First-principles data

Crystal; Symmetry; Theory; Remark; Result
Fe3NiP4; Pm; SevenNet-l3i5 (machine-learned potential); -; "unit cell volume 91.64 Å³; number of formula units Z 1"
CuNiO2; C2/m; HSE06; doubtful: it relaxed to a cell whose proportions differ from the given one's by over 8%; "unit cell volume 83.12 Å³; number of atoms in the cell 8"
TlGaPAs; Pmm2; PBEsol; -; "unit cell volume 99.00 Å³; number of formula units Z 1; volume per atom 24.75 Å³"
scandium monosilicide; Immm; r²SCAN; -; unit-cell volume (Z = 10) 376.2 Å³